{"formula": "Li6Cu8Cd15", "sg": "R-3m", "xc": "DFT-LDA", "unit cell volume (hexagonal axes, 87 atoms) [Å³]": 1318}
{"formula": "Rh4Ga3Si", "sg": "I4/mmm", "xc": "r2SCAN meta-GGA", "unit-cell volume (16 atoms) [Å³]": 214.2, "volume per atom [Å³]": 13.39}
{"formula": "Er-Tm-Au compound ErTmAu₂", "sg": "P2₁/m", "xc": "r2SCAN meta-GGA", "volume of the conventional unit cell (8 atoms) [Å³]": 181.8}
{"formula": "Co-Al compound CoAl", "sg": "P6₃/mmc", "xc": "SevenNet-0 (machine-learned potential)", "volume of the conventional unit cell (Z = 2) [Å³]": 51.40}
{"formula": "bismuth iridium sulfide BiIrS", "sg": "P2₁/c", "xc": "r2SCAN meta-GGA", "cell volume [Å³]": 245.9, "number of atoms in the cell": 12, "volume per atom [Å³]": 20.49}
{"formula": "FeNbBr6", "sg": "P1", "xc": "r²SCAN+U", "volume of the conventional unit cell [Å³]": 247.2, "number of formula units Z": 1, "volume per atom [Å³]": 30.90}
{"formula": "thorium hafnium oxide Th₂HfO₆", "sg": "P3̄m1", "xc": "r2SCAN meta-GGA", "unit cell volume [Å³]": 120.3, "number of atoms in the cell": 9, "volume per atom [Å³]": 13.37}
{"formula": "As3 Hf2 K1 Te6 Zr4", "sg": "Cm", "xc": "r2SCAN meta-GGA", "cell volume V [Å³]": 972.8, "number of atoms in the cell": 32}
{"formula": "GeSiO4", "sg": "C2221", "xc": "DFT (PBE)", "cell volume (24 atoms) [Å³]": 365.3}
{"formula": "Ir4GeSi3", "sg": "R3", "xc": "MACE-MPA-0 (machine-learned potential)", "unit cell volume (hexagonal axes) [Å³]": 325.3, "number of atoms in the cell": 24}
{"formula": "titanium germanide TiGe", "sg": "P2₁3", "xc": "DFT (PBEsol)", "volume of the unit cell [Å³]": 127.2, "number of atoms in the cell": 8}
{"formula": "scandium palladium germanide ScPdGe", "sg": "P6̄2m", "xc": "r²SCAN+rVV10", "cell volume [Å³]": 152.3, "number of formula units Z": 3, "volume per atom [Å³]": 16.92}